- ordered Hf0.5Ti0.5Au3 (#25): DFT (r2SCAN) highest pure quadrupole resonance frequency of hafnium 15.3 MHz, EFG tensor eigenvalue Vzz for Ti -1.20 ×10²¹ V/m², asymmetry parameter of the electric field gradient at Ti 0.29
- K2 La1 O6 Re1 (#225): DFT (r2SCAN) highest pure quadrupole resonance frequency of oxygen 0.230 MHz
- Rb2HgPtBr6 (Fm-3m): r2SCAN+rVV10 highest pure quadrupole resonance frequency of bromine 190 MHz